Simulation summary

- La$_{8}$GeP$_{5}$ (I$\bar{4}$): r2SCAN+rVV10 energy above hull (E$_{hull}$) 22 meV per atom, atomisation energy per atom 5.42 eV atom⁻¹, DOS(E$_{F}$) 0.95 per eV per atom, γ$_{band}$ 31.4 mJ/(mol K²), crystal density 6.01 g/cc
- K$_{2}$NaAg$_{2}$Cl$_{7}$ (I4/mmm): r2SCAN+rVV10 energy above hull (E$_{hull}$) 72 meV per atom, atomisation energy per atom 2.93 eV atom⁻¹, DOS(E$_{F}$) 0.17 per eV per atom, γ$_{band}$ 4.7 mJ/(mol K²), crystal density 2.98 g/cc
- Fe$_{2}$TiSn (P4/mmm): r2SCAN energy above hull (E$_{hull}$) 106 meV per atom, atomisation energy per atom 4.40 eV atom⁻¹, DOS(E$_{F}$) 0.54 per eV per atom, γ$_{band}$ 5.12 mJ/(mol K²), crystal density 7.52 g/cc, formation energy with SOC -0.078 eV atom⁻¹
- K3LiCd2F9 (P-3m1): r2SCAN energy above hull (E$_{hull}$) 19 meV per atom, atomisation energy per atom 3.56 eV atom⁻¹, DOS(E$_{F}$) 0.18 per eV per atom, γ$_{band}$ 6.3 mJ/(mol K²), crystal density 3.87 g/cc